Simulation summary

[r2SCAN] RhZn3 in I4/mmm: volume-normalised absorption cross-section of a small spherical particle in water over 400–700 nm = 16 μm²/μm³, volume-normalised absorption cross-section of a small spherical particle in water over 700–1350 nm = 6.8 μm²/μm³
[r2SCAN] La2NiIr in P21/m: volume-normalised absorption cross-section of a small spherical particle in water over 400–700 nm = 14 μm²/μm³, volume-normalised absorption cross-section of a small spherical particle in water over 700–1350 nm = 4.3 μm²/μm³
[r2SCAN+rVV10] KCePdSe3 in P21/m: volume-normalised absorption cross-section of a small spherical particle in water over 400–700 nm = 13 μm²/μm³, volume-normalised absorption cross-section of a small spherical particle in water over 700–1350 nm = 5.7 μm²/μm³
[r2SCAN] ScAgGa2 in P4/mmm: volume-normalised absorption cross-section of a small spherical particle in water over 400–700 nm = 16 μm²/μm³, volume-normalised absorption cross-section of a small spherical particle in water over 700–1350 nm = 5.7 μm²/μm³
[r2SCAN] YRhC2 in Amm2: volume-normalised absorption cross-section of a small spherical particle in water over 400–700 nm = 13 μm²/μm³, volume-normalised absorption cross-section of a small spherical particle in water over 700–1350 nm = 6.3 μm²/μm³
[r2SCAN] La3Ag in P4/mmm: volume-normalised absorption cross-section of a small spherical particle in water over 400–700 nm = 19 μm²/μm³, volume-normalised absorption cross-section of a small spherical particle in water over 700–1350 nm = 3.9 μm²/μm³
[r2SCAN] Ba2Zn7Ga in P-4m2: volume-normalised absorption cross-section of a small spherical particle in water over 400–700 nm = 20 μm²/μm³, volume-normalised absorption cross-section of a small spherical particle in water over 700–1350 nm = 4.7 μm²/μm³
[r2SCAN] La3Pd5Ge in Imma: volume-normalised absorption cross-section of a small spherical particle in water over 400–700 nm = 17 μm²/μm³, volume-normalised absorption cross-section of a small spherical particle in water over 700–1350 nm = 6.1 μm²/μm³
[r2SCAN] Y2MgRu2 in P4/mbm: volume-normalised absorption cross-section of a small spherical particle in water over 400–700 nm = 12 μm²/μm³, volume-normalised absorption cross-section of a small spherical particle in water over 700–1350 nm = 4.1 μm²/μm³
[r2SCAN] Sr2Mg6Ga3 in P-62m: volume-normalised absorption cross-section of a small spherical particle in water over 400–700 nm = 20 μm²/μm³, volume-normalised absorption cross-section of a small spherical particle in water over 700–1350 nm = 5.7 μm²/μm³
[r2SCAN] Hf4MnCu in P4/mmm: volume-normalised absorption cross-section of a small spherical particle in water over 400–700 nm = 15 μm²/μm³, volume-normalised absorption cross-section of a small spherical particle in water over 700–1350 nm = 5.2 μm²/μm³
[r2SCAN] Ca2LaSc in P4mm: volume-normalised absorption cross-section of a small spherical particle in water over 400–700 nm = 33 μm²/μm³, volume-normalised absorption cross-section of a small spherical particle in water over 700–1350 nm = 5.0 μm²/μm³
[r2SCAN] CoAs in Pnma: volume-normalised absorption cross-section of a small spherical particle in water over 400–700 nm = 14 μm²/μm³, volume-normalised absorption cross-section of a small spherical particle in water over 700–1350 nm = 4.6 μm²/μm³
[r2SCAN] Y5AgAl4 in P4/mmm: volume-normalised absorption cross-section of a small spherical particle in water over 400–700 nm = 14 μm²/μm³, volume-normalised absorption cross-section of a small spherical particle in water over 700–1350 nm = 3.7 μm²/μm³
[r2SCAN] La2YRu in Cmcm: volume-normalised absorption cross-section of a small spherical particle in water over 400–700 nm = 14 μm²/μm³, volume-normalised absorption cross-section of a small spherical particle in water over 700–1350 nm = 5.1 μm²/μm³
[r2SCAN] Nb2V4C3P3 in C2/c: volume-normalised absorption cross-section of a small spherical particle in water over 400–700 nm = 12 μm²/μm³, volume-normalised absorption cross-section of a small spherical particle in water over 700–1350 nm = 5.0 μm²/μm³